Calculated properties

At the PET-MAD, harmonic (on a structure that the potential relaxed and DFT didn't) level, trigonal O2Zr15 (P-3) shows an edge ratio ν_high/ν_low of the lowest-lying vibrational band gap predicted by an ML potential (1 for a gapless spectrum) of 1.1, a MLIP zero-point energy E_ZPE of 29.9 meV atom⁻¹, a harmonic lattice entropy at 298 K from ML force field phonons of 598 J/(mol K) and a lattice specific heat Cv at 298 K (harmonic phonons, ML potential) of 400 J/(mol K).